First-principles data

* Ba3In2O6 (I4/mmm, #139), -1% isotropic strain within the (110) plane: BEEF-vdW strain energy per atom 2.258 meV atom⁻¹, mean in-plane stress (negative in compression) -1.830 GPa
* Sc2MoO6 (P2/c, #13): r2SCAN+U bulk elastic modulus 184 GPa
* PdGeSb (P21/c, #14): r2SCAN mean interband ε″ (800–2500 nm) 35
* delafossite AgScO2 (R-3m), Ag vacancy: r2SCAN with HSE06 band edges E(0/−) - E_VBM 0.07 eV, E_CBM - E(0/−) 3.44 eV